First-principles data

Compound; Space group; Method; Result
monoclinic MnGe₇SeTe₇; Cm, #8; PET-OMat-S (machine-learned potential); "unit cell volume 870.6 Å³; number of formula units Z 2"
trigonal In₃NPAs; P3m1, #156; r²SCAN; "unit cell volume 137.8 Å³; number of atoms in the cell 6"
trigonal Co₂AgK₃Cl₈; P3̄m1, #164; r²SCAN+U+rVV10; "unit cell volume 382.5 Å³; number of formula units Z 1; volume per atom 27.32 Å³"
monoclinic W₂Ti₄C₃P₃; C2/c, #15; r²SCAN; "unit cell volume 598.6 Å³; number of formula units Z 4"